Simulation summary

| formula | space group | system | functional | result |
|---|---|---|---|---|
| monoclinic sodium palladium sulfide Na2PdS2 | C2/m, no. 12 | - | r²SCAN+rVV10 | volume 20.1 Å³/atom |
| AlB2-type yttrium diboride | P6/mmm, no. 191 | - | PBEsol | density of states within about 0.2 eV of the Fermi level 0.332 states/eV per atom; mean Fermi velocity 5.980 10⁵ m/s; shear modulus (Hill average) 159.3 GPa; Young's modulus (Hill average) 365.7 GPa; elastic constant C11 378.9 GPa; elastic constant C12 48.82 GPa |
| trigonal barium magnesium phosphide BaMg2P2 | P-3m1, no. 164 | +2.25% biaxial strain in (0001), no Poisson relaxation | PBEsol | static dielectric constant 16.6 |
| orthorhombic lanthanum osmium germanide LaOs2Ge7 | Cmmm, no. 65 | - | r2SCAN | net magnetic moment 0.00 μB/atom |
| Zr2Ge2SbTe | P4mm | - | linear response in PBEsol | electron-phonon coupling λ 0.32 |
| Heusler AlPd2Sc | Fm-3m, no. 225 | in the ScPd2Ga lattice | LDA | lowest optical phonon at the zone centre (negative if imaginary) 105.7 cm⁻¹ |
| cubic thallium niobium telluride Tl3NbTe4 | I-43m, no. 217 | - | r²SCAN with spin-orbit coupling | spin splitting at the valence edge in r2SCAN 0.000 meV; spin splitting at the conduction edge in r2SCAN 101 meV; Rashba coefficient of the conduction edge in r2SCAN 1.28 eV Å; share of the conduction edge's spins on one axis in r2SCAN 100 % |
| orthorhombic magnesium copper germanide MgCuGe | Pnma, no. 62 | - | r²SCAN+rVV10 | share of sunlight that a flat surface absorbs 40 %; plasmonic quality −ε1/ε2 at 633 nm 0.09; reflectance at 633 nm 47 %; transmittance of daylight through a film 10 nm thick 31 %; contrast of the reflectance between polarisations at 633 nm 29 points; mean ε2 of the transitions between bands from 800 to 2500 nm 33.4 |
| monoclinic BaK6O20P8 | C2/m, no. 12 | - | a learned potential, harmonic, on a structure that the potential relaxed and DFT didn't | lowest optical phonon at Γ (negative if imaginary) by a learned potential -29 cm⁻¹; highest phonon at Γ without the LO shift by a learned potential 1344 cm⁻¹; lowest phonon among the waves that double the cell (negative if imaginary) by a learned potential -47 cm⁻¹; most imaginary phonon (negative, or 0 if there is none) by a learned potential -47 cm⁻¹; top of the phonon spectrum by a learned potential 1348 cm⁻¹ |
| monoclinic RbAlO2 (rubidium aluminate) | P2/m, no. 10 | - | r2SCAN | formation energy -2.73 eV/atom |
| tetragonal tantalum tungsten silicide Ta4WSi3 | I4/mcm, no. 140 | - | r2SCAN | volume 15.5 Å³/atom |
| orthorhombic radium nickel silicide RaNi2Si2 | Cmcm, no. 63 | - | r²SCAN+rVV10 | density 6.53 g/cm³; energy above competing phases -35 meV/atom; cohesive energy 4.75 eV/atom; states at Fermi level 0.31 per eV per atom |